Calculated properties

compound  method  remark  result
Zr$_3$Cu in contact with amorphous SiO$_2$  r²SCAN with HSE06 band edges  a learned potential made the glass; doubtful  Φ$_{Bp}$ 5.71 eV
crystalline Mo$_3$WN$_4$ in contact with amorphous Al$_2$O$_3$, with 7 O/nm² at the interface  r²SCAN with HSE06 band edges  a learned potential made the glass; doubtful  Φ$_{Bp}$ 3.424 eV
crystalline V$_3$YN$_4$ in contact with amorphous ZrO$_2$, with 2 O/nm² at the interface  r²SCAN with HSE06 band edges  a learned potential made the glass; doubtful  Φ$_{Bp}$ 3.855 eV
YSi$_2$(10$\bar{1}$0) (P6/mmm) on Bi$_2$O$_2$Se(103) (I4/mmm)  r²SCAN+rVV10 with HSE06 band edges  this method failed a lab check: a barrier's change between two metals on one substrate  Φ$_{Bp}$ 0.954 eV
epitaxial Ba$_x$Sr$_{1-x}$O (x = 0.75) in contact with Si(001), with 4 added O atoms  r²SCAN with dielectric-dependent hybrid r²SCAN band edges  this method failed its lab check  valence band offset (barrier for holes) 1.50 eV; IPE threshold 3.00 eV
LaTi in contact with amorphous HfO$_2$  r²SCAN with HSE06 band edges  a learned potential made the glass; doubtful  Φ$_{Bp}$ 4.61 eV
crystalline Nb in contact with amorphous Al$_2$O$_3$, with 7 O/nm² at the interface  r²SCAN with HSE06 band edges  a learned potential made the glass; doubtful  Φ$_{Bp}$ 3.904 eV
OsRu in contact with amorphous ZrO$_2$  r²SCAN with HSE06 band edges  a learned potential made the glass; doubtful  Φ$_{Bp}$ 3.395 eV
amorphous Mg0.8B0.2O1.1 on GaN  r²SCAN with hybrid band edges  a learned potential made the glass  valence band offset (barrier for holes) 1.698 eV
amorphous Sr0.9Si0.1O1.1 on 4H-SiC  r²SCAN with hybrid band edges  a learned potential made the glass  valence band offset (barrier for holes) 1.757 eV
crystalline Ti$_3$VN$_4$ in contact with amorphous HfO$_2$, with 4.5 O/nm² at the interface  r²SCAN with HSE06 band edges  a learned potential made the glass; doubtful  Φ$_{Bp}$ 2.973 eV
amorphous Si0.8Ga0.2O1.38N0.35 on 4H-SiC  r²SCAN with hybrid band edges  a learned potential made the glass  valence band offset (barrier for holes) 1.918 eV